Simulation summary

Within r2SCAN+rVV10, Cs₂Cu₂AuBr₆ (C2/m) is found to have a Drude plasma energy ħΩ_p of 1.61 eV, a root-mean-square Fermi velocity of 3.92 ×10⁵ m/s, a ρ·λ of 78.3 ×10⁻¹⁶ Ω m², a lowest plasma frequency ωp of 0.08 eV, a largest principal plasma frequency of 2.41 eV and a ρλ along the most favorable axis of 35.3 ×10⁻¹⁶ Ω m².
ZrNi₆Al (P4/mmm) was studied in r²SCAN, where its Drude plasma energy ħΩ_p equals 2.83 eV, its root-mean-square Fermi velocity equals 2.60 ×10⁵ m/s, its ρ·λ equals 21.7 ×10⁻¹⁶ Ω m², its lowest plasma frequency ωp equals 2.53 eV, its largest principal plasma frequency equals 2.96 eV and its ρλ along the most favorable axis equals 21.2 ×10⁻¹⁶ Ω m².
Y2Au3Zn2 (Cmcm) was studied in r²SCAN, where its Drude plasma energy ħΩ_p equals 3.86 eV, its root-mean-square Fermi velocity equals 4.79 ×10⁵ m/s, its ρ·λ equals 17.0 ×10⁻¹⁶ Ω m², its lowest plasma frequency ωp equals 2.58 eV, its largest principal plasma frequency equals 5.31 eV and its ρλ along the most favorable axis equals 9.43 ×10⁻¹⁶ Ω m².
In₃Ga₃Sn (P6₃/m) was studied in r²SCAN, where its Drude plasma energy ħΩ_p equals 7.99 eV, its root-mean-square Fermi velocity equals 11.5 ×10⁵ m/s, its ρ·λ equals 9.40 ×10⁻¹⁶ Ω m², its lowest plasma frequency ωp equals 7.52 eV, its largest principal plasma frequency equals 8.85 eV and its ρλ along the most favorable axis equals 7.88 ×10⁻¹⁶ Ω m².
Within r²SCAN, SmCo₂Al₈ (Pbam) is found to have a Drude plasma energy ħΩ_p of 2.37 eV, a root-mean-square Fermi velocity of 3.03 ×10⁵ m/s, a ρ·λ of 30.2 ×10⁻¹⁶ Ω m², a lowest plasma frequency ωp of 1.47 eV, a largest principal plasma frequency of 3.25 eV and a ρλ along the most favorable axis of 18.7 ×10⁻¹⁶ Ω m².
Mo₂Rh₅Ir (Amm2) was studied in r²SCAN, where its Drude plasma energy ħΩ_p equals 4.83 eV, its root-mean-square Fermi velocity equals 4.01 ×10⁵ m/s, its ρ·λ equals 9.32 ×10⁻¹⁶ Ω m², its lowest plasma frequency ωp equals 4.73 eV, its largest principal plasma frequency equals 5.01 eV and its ρλ along the most favorable axis equals 8.66 ×10⁻¹⁶ Ω m².
Within r²SCAN, Nb₂MnSi₂ (C2/m) is found to have a Drude plasma energy ħΩ_p of 1.99 eV, a root-mean-square Fermi velocity of 2.58 ×10⁵ m/s, a ρ·λ of 34.4 ×10⁻¹⁶ Ω m², a lowest plasma frequency ωp of 1.87 eV, a largest principal plasma frequency of 2.18 eV and a ρλ along the most favorable axis of 29.7 ×10⁻¹⁶ Ω m².
Within r²SCAN, Ta₄Ru₅Sn (P4/mmm) is found to have a Drude plasma energy ħΩ_p of 4.07 eV, a root-mean-square Fermi velocity of 3.61 ×10⁵ m/s, a ρ·λ of 11.7 ×10⁻¹⁶ Ω m², a lowest plasma frequency ωp of 1.63 eV, a largest principal plasma frequency of 4.85 eV and a ρλ along the most favorable axis of 8.42 ×10⁻¹⁶ Ω m².
Y₃MgIn₄Te₈ (R3̄m) was studied in r2SCAN+rVV10, where its Drude plasma energy ħΩ_p equals 1.78 eV, its root-mean-square Fermi velocity equals 4.48 ×10⁵ m/s, its ρ·λ equals 74.3 ×10⁻¹⁶ Ω m², its lowest plasma frequency ωp equals 1.72 eV, its largest principal plasma frequency equals 1.88 eV and its ρλ along the most favorable axis equals 69.9 ×10⁻¹⁶ Ω m².
Within r²SCAN, Mg₂Hf₃Pt₃ (P6₃/mcm) is found to have a Drude plasma energy ħΩ_p of 3.32 eV, a root-mean-square Fermi velocity of 3.87 ×10⁵ m/s, a ρ·λ of 17.9 ×10⁻¹⁶ Ω m², a lowest plasma frequency ωp of 3.26 eV, a largest principal plasma frequency of 3.44 eV and a ρλ along the most favorable axis of 15.8 ×10⁻¹⁶ Ω m².
ScRuZn (I4mm) was studied in r²SCAN, where its Drude plasma energy ħΩ_p equals 3.71 eV, its root-mean-square Fermi velocity equals 3.73 ×10⁵ m/s, its ρ·λ equals 14.1 ×10⁻¹⁶ Ω m², its lowest plasma frequency ωp equals 2.67 eV, its largest principal plasma frequency equals 5.20 eV and its ρλ along the most favorable axis equals 7.60 ×10⁻¹⁶ Ω m².
La2Rh4P3 (I-4m2) was studied in r²SCAN, where its Drude plasma energy ħΩ_p equals 2.11 eV, its root-mean-square Fermi velocity equals 3.38 ×10⁵ m/s, its ρ·λ equals 38.2 ×10⁻¹⁶ Ω m², its lowest plasma frequency ωp equals 1.18 eV, its largest principal plasma frequency equals 2.45 eV and its ρλ along the most favorable axis equals 28.8 ×10⁻¹⁶ Ω m².
Within r²SCAN, ThCuAsO (P4/nmm) is found to have a Drude plasma energy ħΩ_p of 0.72 eV, a root-mean-square Fermi velocity of 3.32 ×10⁵ m/s, a ρ·λ of 341 ×10⁻¹⁶ Ω m², a lowest plasma frequency ωp of 0.36 eV, a largest principal plasma frequency of 0.85 eV and a ρλ along the most favorable axis of 260 ×10⁻¹⁶ Ω m².
Within r²SCAN, YSc₂ZrAs₄ (P2/m) is found to have a Drude plasma energy ħΩ_p of 3.92 eV, a root-mean-square Fermi velocity of 7.35 ×10⁵ m/s, a ρ·λ of 23.7 ×10⁻¹⁶ Ω m², a lowest plasma frequency ωp of 3.87 eV, a largest principal plasma frequency of 3.96 eV and a ρλ along the most favorable axis of 23.4 ×10⁻¹⁶ Ω m².
Within r²SCAN, SrAg2Sn2 (P4/nmm) is found to have a Drude plasma energy ħΩ_p of 5.18 eV, a root-mean-square Fermi velocity of 8.22 ×10⁵ m/s, a ρ·λ of 15.5 ×10⁻¹⁶ Ω m², a lowest plasma frequency ωp of 4.49 eV, a largest principal plasma frequency of 5.49 eV and a ρλ along the most favorable axis of 13.7 ×10⁻¹⁶ Ω m².
La₆Ni₂Au (Immm) was studied in r²SCAN, where its Drude plasma energy ħΩ_p equals 1.91 eV, its root-mean-square Fermi velocity equals 2.20 ×10⁵ m/s, its ρ·λ equals 32.7 ×10⁻¹⁶ Ω m², its lowest plasma frequency ωp equals 1.67 eV, its largest principal plasma frequency equals 2.11 eV and its ρλ along the most favorable axis equals 28.2 ×10⁻¹⁶ Ω m².
Ti7Bi2 (P-62m) was studied in r²SCAN, where its Drude plasma energy ħΩ_p equals 1.54 eV, its root-mean-square Fermi velocity equals 1.47 ×10⁵ m/s, its ρ·λ equals 33.0 ×10⁻¹⁶ Ω m², its lowest plasma frequency ωp equals 1.42 eV, its largest principal plasma frequency equals 1.75 eV and its ρλ along the most favorable axis equals 27.0 ×10⁻¹⁶ Ω m².
Within r²SCAN, Ca₂Au₂In₃ (C2/m) is found to have a Drude plasma energy ħΩ_p of 5.13 eV, a root-mean-square Fermi velocity of 7.17 ×10⁵ m/s, a ρ·λ of 14.7 ×10⁻¹⁶ Ω m², a lowest plasma frequency ωp of 4.25 eV, a largest principal plasma frequency of 5.94 eV and a ρλ along the most favorable axis of 11.6 ×10⁻¹⁶ Ω m².
NiV₂Se₅ (Cmcm) was studied in r2SCAN+rVV10, where its Drude plasma energy ħΩ_p equals 0.99 eV, its root-mean-square Fermi velocity equals 1.86 ×10⁵ m/s, its ρ·λ equals 107 ×10⁻¹⁶ Ω m², its lowest plasma frequency ωp equals 0.49 eV, its largest principal plasma frequency equals 1.30 eV and its ρλ along the most favorable axis equals 64.2 ×10⁻¹⁶ Ω m².
Within r²SCAN, ScNi₄Cd (F4̄3m) is found to have a Drude plasma energy ħΩ_p of 3.85 eV, a root-mean-square Fermi velocity of 3.52 ×10⁵ m/s and a ρ·λ of 12.1 ×10⁻¹⁶ Ω m².
Within r²SCAN, ScHf3Ti2 (P-62m) is found to have a Drude plasma energy ħΩ_p of 2.55 eV, a root-mean-square Fermi velocity of 2.98 ×10⁵ m/s, a ρ·λ of 24.2 ×10⁻¹⁶ Ω m², a lowest plasma frequency ωp of 2.19 eV, a largest principal plasma frequency of 2.72 eV and a ρλ along the most favorable axis of 22.5 ×10⁻¹⁶ Ω m².
Pt₃AlB (R3̄c) was studied in r²SCAN, where its Drude plasma energy ħΩ_p equals 5.06 eV, its root-mean-square Fermi velocity equals 9.63 ×10⁵ m/s, its ρ·λ equals 19.0 ×10⁻¹⁶ Ω m², its lowest plasma frequency ωp equals 4.77 eV, its largest principal plasma frequency equals 5.20 eV and its ρλ along the most favorable axis equals 18.7 ×10⁻¹⁶ Ω m².
Ba₆PdAg₂N (P2₁/c) was studied in r²SCAN, where its Drude plasma energy ħΩ_p equals 1.63 eV, its root-mean-square Fermi velocity equals 2.25 ×10⁵ m/s, its ρ·λ equals 44.9 ×10⁻¹⁶ Ω m², its lowest plasma frequency ωp equals 1.54 eV, its largest principal plasma frequency equals 1.75 eV and its ρλ along the most favorable axis equals 39.2 ×10⁻¹⁶ Ω m².
Within r²SCAN, Sc2PdPt (Fm-3m) is found to have a Drude plasma energy ħΩ_p of 6.11 eV, a root-mean-square Fermi velocity of 6.66 ×10⁵ m/s and a ρ·λ of 9.01 ×10⁻¹⁶ Ω m².